r²SCAN run on Hf2NbIn (P4/mmm) finished: unit cell volume = 83.28 Å³, number of formula units Z = 1
r2SCAN+D4 run on orthorhombic CuBiS2 (Pnma) finished: conventional cell volume = 346.2 Å³, number of formula units Z = 4
r2SCAN+U run on orthorhombic gallium vanadate (Cmcm) finished: unit cell volume (24 atoms) = 275.0 Å³, volume per atom = 11.46 Å³
r²SCAN run on tetragonal PbIn2Zr5 (I4/mmm) finished: cell volume (Z = 2) = 359.6 Å³
PBE run on orthorhombic Sn8NiCu (C222) finished: cell volume (20 atoms) = 486.4 Å³
r²SCAN run on tetragonal Al2CuLiS4 (I-4) finished: volume of the conventional unit cell = 303.1 Å³, number of formula units Z = 2
HSE06 run on tetragonal InAlCuAgS4 (I-4) finished: volume of the conventional unit cell = 342.6 Å³, number of atoms in the cell = 16
r2SCAN+rVV10 run on rhombohedral SnIn4TeSe4 (R3m) finished: cell volume (hexagonal axes) = 927.3 Å³, number of atoms in the cell = 30
PET-MAD-S 1.6 (machine-learned potential) run on Ti2CSb (P63/mmc) finished: unit cell volume = 119.5 Å³, number of atoms in the cell = 8
PBEsol run on TiNbMo5 (Fmm2) finished: cell volume (Z = 4) = 439.2 Å³
SG4 run on monoclinic PtSnTe4 (P2/m) finished: conventional cell volume = 158.9 Å³, number of formula units Z = 1
r²SCAN run on Ba4SrPd2 (Ima2) finished: cell volume = 1272 Å³, number of formula units Z = 4
r²SCAN run on rhombohedral ScZn2LiS4 (R-3m) finished: cell volume (hexagonal axes, Z = 3) = 455.8 Å³
r2SCAN+D3(BJ)-ATM run on orthorhombic GaCuSTe (I2_12_12_1) finished: unit-cell volume = 359.1 Å³, number of atoms in the cell = 16, volume per atom = 22.44 Å³
HSE06 run on Pb3MoO6 (P21/m) finished: cell volume (20 atoms) = 377.0 Å³
PET-OMat-S (machine-learned potential) run on hexagonal SnPtU (P-62m) finished: cell volume V = 200.2 Å³, number of atoms in the cell = 9
r2SCANh run on trigonal PdBa2H4 (P3m1) finished: unit cell volume (Z = 1) = 121.5 Å³
PBE run on orthorhombic cesium hexafluorobismuthate (Cmcm) finished: cell volume V (32 atoms) = 1177 Å³
MACE-MPA-0 (machine-learned potential) run on tetragonal PdFe2Ru (P4/mmm) (remark: not the ground state) finished: cell volume = 54.72 Å³, number of atoms in the cell = 4
PBE run on cubic AlMn3 (Fm-3m) (remark: not the ground state) finished: conventional cell volume (Z = 4) = 185.1 Å³
r2SCAN+U run on monoclinic Ni5P6O22 (P2_1/c) finished: volume of the unit cell (66 atoms) = 811.8 Å³
r²SCAN run on cubic RhIrHf2 (Fm-3m) finished: unit cell volume (16 atoms) = 276.9 Å³, volume per atom = 17.30 Å³
r2SCAN+rVV10 run on Ba(SeH)I (Pnma) finished: cell volume (16 atoms) = 468.5 Å³
r²SCAN run on monoclinic MoSc2O5 (P2_1/c) finished: cell volume V (Z = 4) = 362.2 Å³